Simulation summary

When tetragonal tin disulfide in #122 is calculated with r2SCAN+rVV10 shifted to the HSE06 gap, the real part of the refractive index at 589 nm with the electric field perpendicular to c is 2.55 and the index of refraction along c at a wavelength of 589 nm is 2.54. In experiments on SnS2 (P-3m1), the refractive index is 2.85 (in the basal plane) and the refractive index is 2.16 (along c).
When C18H15ClN4O2 in P-1 is calculated with HSE06, the calculated minimum direct energy gap is 2.17 eV and the calculated fundamental gap including spin–orbit effects is 2.17 eV.